Formula	Symmetry	Method	Magnetization M [Bohr magnetons per atom]
Mn9Fe4O24	Cm	r2SCAN+U	0.5